Calculated properties

[LDA] CuGeO3 in R3c (remark: doubtful: the run may have ended in a false, metastable or unconverged electronic or spin state): magnetic moment per formula unit = 0.00 μB
[PBE+U] KZnFeF6 in Imma: magnetic moment = 0.00 μB/formula unit
[r2SCAN+rVV10] K2HgSnSe4 in I-42m: net moment = 0.00 μB/formula unit
[r2SCAN] Fe2Co4InGa in P4/mmm (remark: another spin order may be lower): net magnetic moment = 10.66 μB/formula unit
[BEEF-vdW] Pu2InGe in P4/mmm (remark: not the ground state): total magnetic moment = 0.00 μB per formula unit
[PBEsol] CoCu in P-6m2: net moment = 1.56 μB/formula unit
[PBEsol+U+SOC] YUO4 in P4/mmm: magnetic moment per formula unit = 0.72 μB
[r2SCAN] KPrMgCdS4 in P3m1 (remark: 4f moments left out): total magnetization per formula unit = 0.00 Bohr magnetons
[AM05] OsGaCl6 in R-3m (remark: not the ground state): total magnetic moment per formula unit = 0.00 μB
[PBEsol] MnFe5Ni6 in P4/mmm (remark: another spin order may be lower): magnetic moment per formula unit = 17.08 μB
[r2SCAN] V6OsZn in Pm-3: total magnetic moment per formula unit = 0.00 μB
[PBEsol] Y5Ge4Te in Pmmn: total spin moment = 0.00 μB/formula unit